First-principles data

When Cm3P2S in No. 71 is calculated with r2SCAN meta-GGA, the hull distance is 0.0 meV/atom, the cohesive energy is 5.40 eV atom⁻¹, the DOS at E_F is 0.27 per eV per atom, the γ_band is 0.76 ×10⁻⁴ k_B/K per atom, the volumetric mass density is 9.78 g/cm³ and the total magnetic moment is 0.00 μB per formula unit.

We ran r2SCAN meta-GGA on Ba1 Ga2 Ru1 Zn1 in No. 123 and found that its hull distance is 0.0 meV/atom, its cohesive energy is 3.57 eV atom⁻¹, its DOS at E_F is 0.26 per eV per atom, its γ_band is 3.10 mJ/(mol K²) and its volumetric mass density is 6.44 g/cm³.

We ran r2SCAN meta-GGA on Al6 Ga1 Ru5 in No. 71 and found that its hull distance is 8 meV/atom, its cohesive energy is 5.36 eV atom⁻¹, its DOS at E_F is 0.15 per eV per atom, its γ_band is 4.2 mJ/(mol K²) and its volumetric mass density is 7.56 g/cm³.

We ran r2SCAN meta-GGA on Ga1 La1 Ni1 Pd1 in No. 160 and found that its hull distance is 51 meV/atom, its cohesive energy is 4.54 eV atom⁻¹, its DOS at E_F is 0.63 per eV per atom, its γ_band is 5.96 mJ/(mol K²) and its volumetric mass density is 7.95 g/cm³.

When Mo1 Nb3 Ta4 in No. 123 is calculated with r2SCAN meta-GGA, the hull distance is 22 meV/atom, the cohesive energy is 7.14 eV atom⁻¹, the DOS at E_F is 1.20 per eV per atom, the γ_band is 22.72 mJ/(mol K²), the volumetric mass density is 12.89 g/cm³ and the DFT+SOC formation energy is -0.046 eV atom⁻¹.

When Co1 Eu1 N1 Si1 in No. 129 is calculated with r2SCAN meta-GGA, the hull distance is 0.0 meV/atom, the cohesive energy is 5.07 eV atom⁻¹, the DOS at E_F is 0.72 per eV per atom, the γ_band is 6.80 mJ/(mol K²) and the volumetric mass density is 7.32 g/cm³.

We ran r2SCAN meta-GGA on Nb1 Zn2 Zr3 in No. 123 and found that its hull distance is 44 meV/atom, its cohesive energy is 4.58 eV atom⁻¹, its DOS at E_F is 0.88 per eV per atom, its γ_band is 12.48 mJ/(mol K²) and its volumetric mass density is 7.20 g/cm³.

We ran r2SCAN meta-GGA on Ni2 Si1 Ta3 in No. 227 and found that its hull distance is 84 meV/atom, its cohesive energy is 6.73 eV atom⁻¹, its DOS at E_F is 0.66 per eV per atom, its γ_band is 9.36 mJ/(mol K²), its volumetric mass density is 13.32 g/cm³ and its DFT+SOC formation energy is -0.430 eV atom⁻¹.

We ran r2SCAN meta-GGA on Ge1 Mo5 Nb6 in No. 71 and found that its hull distance is 69 meV/atom, its cohesive energy is 6.04 eV atom⁻¹, its DOS at E_F is 0.54 per eV per atom, its γ_band is 15.4 mJ/(mol K²) and its volumetric mass density is 9.21 g/cm³.

When In1 Mg1 Sr1 in No. 129 is calculated with r2SCAN meta-GGA, the hull distance is 0.0 meV/atom, the cohesive energy is 2.40 eV atom⁻¹, the DOS at E_F is 0.56 per eV per atom, the γ_band is 3.93 mJ/(mol K²) and the volumetric mass density is 4.02 g/cm³.

We ran r2SCAN+rVV10 on Ba2 Cu1 Rh1 Sb2 in No. 187 and found that its hull distance is 83 meV/atom, its cohesive energy is 4.14 eV atom⁻¹, its DOS at E_F is 0.72 per eV per atom, its γ_band is 10.14 mJ/(mol K²), its volumetric mass density is 6.58 g/cm³ and its DFT+SOC formation energy is -0.807 eV atom⁻¹.

When Ag1 Pd5 Te1 in No. 123 is calculated with r2SCAN meta-GGA, the hull distance is 3 meV/atom, the cohesive energy is 3.85 eV atom⁻¹, the DOS at E_F is 0.38 per eV per atom, the γ_band is 6.30 mJ/(mol K²), the volumetric mass density is 10.61 g/cm³ and the DFT+SOC formation energy is -0.180 eV atom⁻¹.